crystal  symmetry  theory  remark  heat of formation [eV/atom]
ZrTe₂S₆  No. 12  r2SCAN+rVV10  -  -0.54
Y₃ScO₆  No. 148  r2SCAN+D3(BJ)  -  -3.93
Y₂Ti₂Si₃  No. 15  DFT-r2SCAN  -  -0.75
KOsF₆  No. 148  vdW-DF-cx  doubtful: it includes the strain energy of another functional's geometry  -2.32
KFe₂S₂  No. 139  DFT-r2SCAN  -  -0.82
Rh₃Sn₂  No. 164  DFT-r2SCAN  -  -0.35
Ba₅SrTa₃₆O₉₆  No. 5  DFT-r2SCAN  -  -3.16
BaScSi  No. 129  DFT-PBEsol  -  -0.51
Sc₁₅VC₈  No. 156  DFT-r2SCAN  -  -0.53
MgZnSc₄Se₈  No. 216  PET-OMat-S (machine-learned potential)  -  -1.49
Sc₆SiTe₄S  No. 12  r2SCAN+rVV10  -  -1.42
Ca2ScFe3O8  Cm  DFT-r2SCAN  -  -2.48
YCuAg  No. 63  r2SCAN+rVV10  -  -0.24
CoMoSeO₆  No. 18  r2SCAN+U+rVV10  -  -1.40
ZnVO₃  No. 62  r2SCAN+U  -  -2.10
Sc₂In₂Al₃N₇  No. 160  PET-OMat-S (machine-learned potential)  -  -0.92